When Ag<sub>2</sub>CuZn<sub>3</sub> in P-3m1, No. 164 is calculated with DFT-r2SCAN, the total magnetic moment is 0.00 μB/formula unit.
When MgNi<sub>2</sub>O<sub>3</sub> in Cmmm, No. 65 is calculated with SCAN+rVV10 (remark: another spin order may be lower), the magnetic moment is 1.40 μB per formula unit.